DFT results

- KTe in Pbam: PBEsol min. optical phonon freq. at Γ (imag. as negative) 16.42 1/cm, average linear CTE at 300 K 37.95 10⁻⁶/K, mode-averaged Grüneisen parameter at T = 300 K 1.659, heat capacity Cp at 300 K 3.115 k_B per atom, entropy at 298.15 K 5.864 k_B per atom
- Cd2MgS2Te in P3m1, No. 156: PBEsol min. optical phonon freq. at Γ (imag. as negative) 32.10 1/cm, average linear CTE at 300 K 4.010 10⁻⁶/K, mode-averaged Grüneisen parameter at T = 300 K 0.423, heat capacity Cp at 300 K 140.34 J/(mol K), entropy at 298.15 K 223.68 J/(mol K)